Calculated properties

Calculations on AlV4Te8 in No. 216 with r2SCAN+rVV10 yield a magnetisation of 0.24 T.
Calculations on NaMgCrF6 in No. 163 with r2SCAN+U yield a magnetisation of 0.31 T.
Calculations on K2TlUBr6 in No. 12 with r2SCAN+U yield a magnetisation of 0.087 T.
With r2SCAN, we obtain for Ba4RhTi3O12 in No. 156 a magnetisation of 0.044 T and a spin polarisation at Fermi level of -99 %.
With r2SCAN, we obtain for ScFeGa in Amm2 a magnetisation of 0.42 T and a spin polarisation at Fermi level of -23 %.
With r2SCAN+rVV10, we obtain for Cs2MgPuBr6 in Fm-3m a magnetisation of 0.20 T.
Calculations on Cs3AuF7 in No. 127 with r2SCAN yield a magnetisation of 0.051 T.
Calculations on RbVPS5 in C2/m with r2SCAN+rVV10 yield a magnetisation of 0.059 T.
With r2SCAN+U, we obtain for CuIrTeO6 in No. 15 a magnetisation of 0.23 T and a spin polarisation at Fermi level of -100 %.
Calculations on MgHfCo4 in F-43m with r2SCAN yield a magnetisation of 0.79 T and a spin polarisation at Fermi level of -62 %.
Calculations on MgCrF4 in No. 15 with r2SCAN+U yield a magnetisation of 0.66 T.
With r2SCAN, we obtain for SrCuMnS3 in No. 11 a magnetisation of 0.40 T and a spin polarisation at Fermi level of 95 %.